compound	symmetry	case	theory	remark	result
GaPdRuZn	#47	-	PBEsol	-	minimum optical phonon frequency ω_min at the Γ point (imaginary modes negative) 107.1 cm⁻¹; λe-ph 0.155; average distance an electron travels between collisions at 300 K 18.92 nm
CuHf2Ru	#123	-	PBEsol	-	minimum optical phonon frequency ω_min at the Γ point (imaginary modes negative) 86.66 cm⁻¹; basal-plane resistivity due to electron-phonon scattering at 300 K 33.33 μΩ cm; phonon-limited resistivity along the c axis at 300 K 32.88 μΩ cm; λe-ph 0.647; average distance an electron travels between collisions at 300 K 4.426 nm
L12 CrNi3	Pm-3m	-2% uniaxial strain along [001]	MEAM (force field)	-	minimum optical phonon frequency ω_min at the Γ point (imaginary modes negative) 182.6 cm⁻¹
Sn5S2Se2Te	R3m	-2.4% biaxial strain in the (10-10) plane	r2SCAN	doubtful: differences from other cells or methods may come from unequal k-meshes, smearings or other settings	minimum optical phonon frequency ω_min at the Γ point (imaginary modes negative) -69.78 cm⁻¹